Calculated properties

DFT (r2SCAN) gives EuCu (Pnma, no. 62) a unit-cell volume (Z = 4) of 198.5 Å³ and a volume per atom of 24.81 Å³. r2SCAN+U+rVV10 predicts that NH$_4$Fe$_3$(SO$_4$)$_2$(OH)$_6$ (C2, no. 5) has a volume of the unit cell of 532.2 Å³ and a number of formula units Z of 2. DFT (r2SCAN) gives TaAsP (P-1) a conventional cell volume (Z = 2) of 102.4 Å³ and a volume per atom of 17.07 Å³. PET-OMat-S (machine-learned potential) gives In$_2$Al$_5$As$_4$P$_3$ (R3m, no. 160) a volume of the unit cell (hexagonal axes, 42 atoms) of 1005 Å³ and a volume per atom of 23.92 Å³.